Calculated properties

* Y₃In [P6₃/mmc, #194]: r2SCAN+rVV10, for its lowest face surface energy γ 1.13 J/m^2, work function 3.39 eV